zinc-blende magnesium selenide (F-43m, #216) by G0W0 from r²SCAN → onset energy of fast electron-initiated impact ionization (G0W0) 8.81 eV, calculated G0W0 quasiparticle gap used in the ionisation rate calculation 4.56 eV, fast impact ionisation onset E_onset for holes (G₀W₀) 11.3 eV, G0W0 electron lifetime at 15 eV above the CBM 0.65 fs; vs experiment: band gap = 4.0 eV (zincblende)